Computed values

Formula, Space group, Functional, Result
mu-Nb6Fe7, -, SevenNet-0 (machine-learned potential), unit cell volume (hexagonal axes) 554.8 Å³; number of formula units Z 3
Y6Pd5Pt, Cmmm, r²SCAN, conventional cell volume 512.6 Å³; number of atoms in the cell 24; volume per atom 21.36 Å³
Ti5Mn4, P-3m1, r²SCAN, conventional cell volume 133.0 Å³; number of atoms in the cell 9
tetragonal TiAg3, "P4/mmm, no. 123", GGA-PBE, unit cell volume (4 atoms) 70.10 Å³
β-tin Si, -, OFR2, unit cell volume (4 atoms) 61.08 Å³; volume per atom 15.27 Å³
monoclinic GeO2, "P21/c, no. 14", r²SCAN, volume of the conventional unit cell 675.4 Å³; number of formula units Z 16
orthorhombic Pb4SSe2Te, "Pmmm, no. 47", PET-OMat-S (machine-learned potential), volume of the conventional unit cell 245.0 Å³; number of formula units Z 1
BaCdS2, Pnma, GGA-PBE, unit-cell volume 444.2 Å³; number of atoms in the cell 16
Zr2GeWN6, R3, r²SCAN, conventional cell volume (hexagonal axes) 376.2 Å³; number of formula units Z 3
tetragonal La12AlSn3, "P4/mmm, no. 123", MACE-MPA-0 (machine-learned potential), conventional cell volume 509.1 Å³; number of formula units Z 1
CuSn, P6/mmm, GGA-PBEsol, unit cell volume (6 atoms) 112.7 Å³
orthorhombic Ba3SiS, "Imma, no. 74", GGA-PBEsol, volume of the unit cell 772.8 Å³; number of formula units Z 4; volume per atom 38.64 Å³
orthorhombic PdSeS, "Pca21, no. 29", GGA-PBEsol, cell volume V (12 atoms) 237.4 Å³
Au5Zn2Al2, C2/m, GGA-PBEsol, unit cell volume 295.5 Å³; number of formula units Z 2; volume per atom 16.42 Å³
rhombohedral W4Nb3, "R3m, no. 160", HSE, "cell volume (hexagonal axes, Z = 3) 346.7 Å³"
BaAl2O4, P6322, GGA-PBEsol, cell volume 206.6 Å³; number of atoms in the cell 14; volume per atom 14.75 Å³